Compound  Symmetry  Theory  Result
AlHf3N5  C2/m  DFT (r2SCAN)  unit-cell volume (Z = 4) 446.8 Å³
PtAu3  P4/mmm  SCAN+rVV10  volume of the conventional unit cell 65.38 Å³; number of formula units Z 1